When MgSrSeTe (R3m, rhombohedral) is calculated with AM05, the unit cell volume (hexagonal axes) is 339.8 Å³ and the number of atoms in the cell is 12.
We ran r2SCAN+D3(BJ) on GaAl5In2Te2Se2S4 (Cm, monoclinic) and found that its unit cell volume is 821.6 Å³ and its number of formula units Z is 2.
When In3KP2Te2 (P-4m2, tetragonal) is calculated with r2SCAN, the cell volume V (8 atoms) is 269.1 Å³.
When Pu2Br3F (C2/m, monoclinic) is calculated with r2SCAN+U, the volume of the unit cell is 692.4 Å³ and the number of atoms in the cell is 24.
When PdPt4Sb2 (P4/mmm) is calculated with r2SCAN+rVV10, the unit-cell volume (Z = 1) is 122.4 Å³.
When C14H16N4O3 (P-1, triclinic) is calculated with r2SCAN+rVV10, the volume of the conventional unit cell is 619.4 Å³, the number of formula units Z is 2 and the volume per atom is 8.370 Å³.
When O1-NiO2 (P-3m1, trigonal) is calculated with optPBE-vdW, the unit cell volume (Z = 1) is 30.73 Å³.
We ran r2SCAN on Re2TlKO8 (P1, triclinic) and found that its cell volume V (Z = 2) is 429.1 Å³ and its volume per atom is 17.88 Å³.
When VTi7O16 (Immm, orthorhombic) is calculated with r2SCANh, the unit cell volume is 491.0 Å³ and the number of formula units Z is 2.
We ran PBE on VW3GeSi7 (I4mm, tetragonal) and found that its conventional cell volume (Z = 2) is 329.8 Å³.
When zircon-type USiO4 is calculated with r2SCAN+U, the volume of the conventional unit cell (24 atoms) is 307.0 Å³ and the volume per atom is 12.79 Å³.
We ran PET-MAD-S 1.6 (machine-learned potential) on GaAlY2N4 (C2/m, monoclinic) and found that its cell volume is 186.3 Å³ and its number of formula units Z is 2.
When Zn2HgCdMg2Te6 (P2, monoclinic) is calculated with r2SCAN, the cell volume is 349.5 Å³ and the number of formula units Z is 1.
When InBi (P4/mmm) is calculated with PBEsol, the unit cell volume (Z = 1) is 57.27 Å³.
When HfNbO4 (P-4m2) is calculated with PBE, the volume of the unit cell (Z = 1) is 65.90 Å³.
We ran HSE03 on FeCs3O4 (I4/mmm, tetragonal) and found that its unit cell volume is 374.3 Å³ and its number of formula units Z is 2.